{"compound": "Sc14HfAl", "space_group": "Amm2", "method": "r2SCAN", "net spin magnetisation including spin-orbit coupling [μB per formula unit]": 1.38}
{"compound": "Ca4GaBi", "space_group": "C2/c", "method": "r2SCAN", "net spin magnetisation including spin-orbit coupling [μB per formula unit]": 1.00}
{"compound": "Ni15Al4Sn", "space_group": "P4/mmm", "method": "r2SCAN", "net spin magnetisation including spin-orbit coupling [μB per formula unit]": 4.00}
{"compound": "SrHf2F11", "space_group": "Ibam", "method": "r2SCAN", "net spin magnetisation including spin-orbit coupling [μB per formula unit]": 1.00}
{"compound": "Ba2LaTeO6", "space_group": "I4/m", "method": "r2SCAN", "net spin magnetisation including spin-orbit coupling [μB per formula unit]": 0.74}
{"compound": "CsPb2HgBr8", "space_group": "P-1", "method": "r2SCAN+rVV10", "net spin magnetisation including spin-orbit coupling [μB per formula unit]": 0.20}
{"compound": "La5Si2Te", "space_group": "I4/mcm", "method": "r2SCAN", "net spin magnetisation including spin-orbit coupling [μB per formula unit]": 2.76}
{"compound": "Y5Au2In", "space_group": "I4/mcm", "method": "r2SCAN", "net spin magnetisation including spin-orbit coupling [μB per formula unit]": 0.79}